Calculated properties

EAM (force field) run on Ag3Ni4 in I4/mmm, no. 139 finished: conventional cell volume (14 atoms) = 196.2 Å³, volume per atom = 14.01 Å³
PET-MAD-S 1.6 (machine-learned potential) run on Al3GaLa in I4mm, no. 107 finished: conventional cell volume (Z = 2) = 204.4 Å³, volume per atom = 20.44 Å³
DFT (r2SCAN) run on antimony oxybromide (SbOBr) in P4/nmm, no. 129 finished: conventional cell volume (6 atoms) = 124.6 Å³
MACE-MPA-0 (machine-learned potential) run on SnTa3S6 in P63/mcm, no. 193 finished: conventional cell volume (20 atoms) = 432.8 Å³, volume per atom = 21.64 Å³